MgCdTe2 [Cm], cobalt-for-magnesium substitution, 2a (0.25, 0, 0.75); r2SCAN+rVV10 with HSE06 band edges; trap level E_t − E_v (0/1−) 1.82 eV; trap depth E_c − E_t (0/1−) 0.57 eV
BaS2O7 [P-1], N on O's site, site 2i at 0.17 0.52 0.83; r2SCAN with HSE06 band edges; trap level E_t − E_v (1+/0) 0.43 eV; trap depth E_c − E_t (1+/0) 6.59 eV; trap level E_t − E_v (0/1−) 2.51 eV; trap depth E_c − E_t (0/1−) 4.51 eV
MgScGaO4 [Imma], oxygen monovacancy, Wyckoff position 8h (0, 0.01, 0.25); r2SCAN with HSE06 band edges (remark: further charges may be stable); trap level E_t − E_v (2+/1+) 2.89 eV; trap depth E_c − E_t (2+/1+) 1.89 eV; trap level E_t − E_v (1+/0) 2.95 eV; trap depth E_c − E_t (1+/0) 1.83 eV
cubic Y2O3, lithium-for-yttrium substitution, 8a (0, 0, 0); DD-RSH-CAM; trap level E_t − E_v (3+/2+) 1.59 eV; trap depth E_c − E_t (3+/2+) 5.47 eV; trap level E_t − E_v (2+/1+) 2.13 eV; trap depth E_c − E_t (2+/1+) 4.93 eV; trap level E_t − E_v (1−/2−) 2.66 eV; trap depth E_c − E_t (1−/2−) 4.40 eV